First-principles data

When AgCoCl3 (C2221) is calculated with r2SCAN+rVV10, the conventional cell volume is 491.4 Å³ and the number of atoms in the cell is 20.
When MgZnTe2 (P-4m2) is calculated with PET-OMat-S (machine-learned potential), the volume of the conventional unit cell is 128.2 Å³ and the number of formula units Z is 1.